Calculated properties

## Co$_4$RhHf$_5$ (#123)
MACE-MPA-0 (machine-learned potential) results
conventional cell volume: 159.9 Å³
number of atoms in the cell: 10

## TaV2C2 (R-3m)
r2SCAN meta-GGA results
volume of the unit cell (hexagonal axes, 15 atoms): 166.0 Å³